Within SevenNet-0+D3(BJ) (machine-learned potential), titanium tin platinum sulfide (TiSnPtS6) in R3 (remark: doubtful: it relaxed to a cell whose proportions differ from the given one's by over 8%) is found to have a conventional cell volume (hexagonal axes) of 513.3 Å³ and a number of atoms in the cell of 27.

Within rSCAN, Ga4NP3 in Cm is found to have a conventional cell volume of 289.5 Å³ and a number of formula units Z of 2.

Within RPBE, RuNi2Si6 in I4/mmm is found to have a conventional cell volume of 254.9 Å³ and a number of formula units Z of 2.

CoNiCu2 intermetallic in Pmm2 was studied in SevenNet-l3i5 (machine-learned potential), where its conventional cell volume (8 atoms) equals 90.96 Å³.

Within PBEsol, cadmium silver titanium sulfide (CdAg2TiS4) in I-4 is found to have a conventional cell volume of 359.0 Å³, a number of atoms in the cell of 16 and a volume per atom of 22.44 Å³.

Within r2SCAN+rVV10, rock-salt lead telluride is found to have a conventional cell volume of 273.5 Å³, a number of formula units Z of 4 and a volume per atom of 34.19 Å³.

TiZrCGe in P-6m2 was studied in MACE-MPA-0 (machine-learned potential), where its conventional cell volume equals 119.5 Å³ and its number of formula units Z equals 2.

Within r2SCAN, dicobalt silicide in P-62m is found to have a conventional cell volume (Z = 3) of 96.22 Å³.

Within r2SCAN, HoBeSi in I41md is found to have a conventional cell volume (Z = 4) of 205.9 Å³.

PdF2 in P21/c was studied in r2SCAN+rVV10, where its conventional cell volume equals 83.64 Å³ and its number of atoms in the cell equals 6.

Within rev-vdW-DF2, aluminum indium selenide (AlIn2Se3) in P1 is found to have a conventional cell volume (Z = 2) of 338.2 Å³.

Within SCAN, lanthanum sulfide (La3S4) in I-43d is found to have a conventional cell volume of 668.9 Å³, a number of atoms in the cell of 28 and a volume per atom of 23.89 Å³.